crystal & space group & method & result \\
\hline
Pb$_4$TeS$_3$ & Pm$\bar{3}$m & PET-OMAD-S (machine-learned potential) & volume of the unit cell 224.3 Å³; number of atoms in the cell 8 \\
Pd$_2$RbCs$_3$Se$_4$ & C2 & vdW-DF3-opt2 & conventional cell volume (20 atoms) 621.6 Å³ \\